Calculated properties

DFT-PBEsol run on Ga3P2As (P-4m2) finished: volume of the conventional unit cell (Z = 2) = 251.0 Å³
DFT-r2SCAN run on cubic spinel zinc gallate finished: volume of the conventional unit cell (56 atoms) = 577.9 Å³
DFT (LDA) run on InGaPBi (P3m1) finished: volume of the conventional unit cell (Z = 1) = 109.8 Å³
DFT-r2SCAN run on iron titanium oxide (Fe3Ti2O8) (C2/m) finished: volume of the conventional unit cell = 288.3 Å³, number of atoms in the cell = 26
DFT-PBE run on barium yttrium iron oxide (BaYFe2O5) (P4/mmm) finished: volume of the conventional unit cell (9 atoms) = 115.8 Å³, volume per atom = 12.87 Å³
PET-OMat-S (machine-learned potential) run on MgCd2PAs (P3m1) finished: volume of the conventional unit cell = 109.6 Å³, number of atoms in the cell = 5
rVV10 run on Pt2ZrS4Te2 (P3m1) finished: volume of the conventional unit cell (Z = 1) = 204.6 Å³
r2SCAN+rVV10 run on rubidium tin arsenide (Rb2SnAs2) (Ibam) finished: volume of the conventional unit cell = 718.0 Å³, number of atoms in the cell = 20
HSE06+D3(BJ) run on vanadium molybdenum sulfide (VMoS4) (Amm2) finished: volume of the conventional unit cell = 194.6 Å³, number of formula units Z = 2
DFT (LDA) run on tantalum platinum sulfide (TaPtS4) (P2/m) finished: volume of the conventional unit cell (6 atoms) = 110.1 Å³
PET-MAD-S 1.6 (machine-learned potential) run on lead bismuth indium sulfide (Pb2BiInS5) (Cmc21) (remark: doubtful: it relaxed to a cell whose proportions differ from the given one's by over 8%) finished: volume of the conventional unit cell (Z = 4) = 930.6 Å³, volume per atom = 25.85 Å³
DFT-r2SCAN run on Ra2Ta5O9 (P4/mmm) finished: volume of the conventional unit cell = 217.0 Å³, number of atoms in the cell = 16
DFT-PBE run on Fe-Co-Pd compound Fe2CoPd (P4/mmm) finished: volume of the conventional unit cell = 50.76 Å³, number of atoms in the cell = 4, volume per atom = 12.69 Å³
DFT-r2SCAN run on iron boride (Fe3B4) (Immm) finished: volume of the conventional unit cell = 108.2 Å³, number of atoms in the cell = 14
PET-OMat-S (machine-learned potential) run on Hf-Ni-Ir compound Hf2NiIr (Fm-3m) finished: volume of the conventional unit cell = 270.2 Å³, number of formula units Z = 4, volume per atom = 16.89 Å³
DFT (LDA) run on PbSi3C2Ge2 (R3m) finished: volume of the conventional unit cell (hexagonal axes, Z = 3) = 386.9 Å³
r2SCAN+U run on CrO(PO4) (Cc) finished: volume of the conventional unit cell = 373.2 Å³, number of formula units Z = 4
DFT-PBEsol run on AuVO3 (R-3) finished: volume of the conventional unit cell (hexagonal axes) = 355.1 Å³, number of formula units Z = 6
DFT-HSE06 run on MgCdSeS (I41md) finished: volume of the conventional unit cell = 326.8 Å³, number of formula units Z = 4, volume per atom = 20.42 Å³
DFT-r2SCAN run on francium lutetium selenide (FrLuSe2) (P63/mmc) finished: volume of the conventional unit cell = 256.2 Å³, number of formula units Z = 2
DFT-r2SCAN run on magnesium yttrium sulfide (MgY2S3) (I4/mmm) finished: volume of the conventional unit cell = 242.3 Å³, number of formula units Z = 2, volume per atom = 20.19 Å³
DFT-r2SCAN run on KSbS2 (C2/c) finished: volume of the conventional unit cell (16 atoms) = 477.6 Å³, volume per atom = 29.85 Å³
DFT (LDA) run on chromium cobalt palladium nitride (CrCo2PdN) (P4/mmm) (remark: doubtful) finished: volume of the conventional unit cell (5 atoms) = 51.51 Å³
DFT-r2SCAN run on Sr2MgAs2 (Cmc21) finished: volume of the conventional unit cell (20 atoms) = 577.3 Å³, volume per atom = 28.86 Å³